Simulation summary

compound; symmetry; method; remark; result
1T-phase WSe₂; -; rev-vdW-DF2; -; "volume of the unit cell (3 atoms) 61.62 Å³; volume per atom 20.54 Å³"
CaMnSe₂; R3̄m; HSE06; not the ground state; "volume of the unit cell (hexagonal axes) 278.6 Å³; number of atoms in the cell 12"
Hf5Nb2N7; C2/m; PET-OMAD-S (machine-learned potential); -; volume of the unit cell (Z = 2) 312.3 Å³
Al₄NiLaGe₂; R3̄m; r2SCAN+rVV10; -; "volume of the unit cell (hexagonal axes, Z = 3) 464.2 Å³; volume per atom 19.34 Å³"
L12 Al₃Ti; Pm3̄m; HSE06; -; "volume of the unit cell (4 atoms) 61.95 Å³; volume per atom 15.49 Å³"
SnGe3O8; Immm; HSE06; -; "volume of the unit cell 239.3 Å³; number of formula units Z 2"
NbVReMoB4; Amm2; PET-OMAD-S (machine-learned potential); -; "volume of the unit cell (32 atoms) 320.0 Å³; volume per atom 10.00 Å³"
4H-ZnS; -; SevenNet-l3i5 (machine-learned potential); -; volume of the unit cell (8 atoms) 162.0 Å³
NpInRb₂Br₆; P2₁/c; r2SCAN+U; -; "volume of the unit cell (Z = 2) 788.2 Å³; volume per atom 39.41 Å³"
Th₄C₃As; R3̄m; r2SCAN; -; "volume of the unit cell (hexagonal axes) 510.7 Å³; number of formula units Z 3"
Cd2Zr3O8; C2/m; mBEEF; -; "volume of the unit cell 373.8 Å³; number of atoms in the cell 26"
InMnSi; Pnma; HSE06; -; volume of the unit cell (12 atoms) 174.6 Å³